First-principles data

- ScAg4 (I4/mmm): r2SCAN Fermi-level density of states 0.30 per eV per atom
- La2Co2AlC (Immm): r2SCAN Fermi-level density of states 0.56 per eV per atom
- Y2NiGe6 (Amm2): r2SCAN Fermi-level density of states 0.22 per eV per atom
- Ru3Al2B2 (Cmmm): r2SCAN Fermi-level density of states 0.35 per eV per atom